First-principles data

Calculations on orthorhombic AgCsHgS2 (Cmme) with r²SCAN + spin-orbit coupling yield a valence spin splitting of 0.00 meV, a valence spin splitting coefficient α of 0.00 eV Å, a conduction spin splitting of 0.00 meV and a conduction spin splitting coefficient α of 0.00 eV Å.